According to r2SCAN meta-GGA, the sodium lithium magnesium silicide NaLiMgSi (space group F-43m) has a magnetic moment of 0.00 μB/formula unit.

At the B3LYP level, L12 CrPt3 (space group Pm-3m) (remark: in its own antiferromagnetic order) shows a magnetic moment per formula unit of 0.00 μB.

According to HSE06 hybrid DFT, SrV2MoO8 (space group C2/m) (remark: another spin order may be lower) has a total magnetic moment of 2.00 μB per formula unit.

According to r2SCAN meta-GGA, Hf2GeO6 (space group Imm2) has a magnetic moment of 0.00 μB/formula unit.